Calculations on SiC (P3m1, #156) with PBEsol yield a unit cell volume (Z = 4) of 87.34 Å³.
Calculations on Cu3As (Pm-3m, #221) with r2SCAN yield a unit-cell volume (Z = 1) of 92.96 Å³.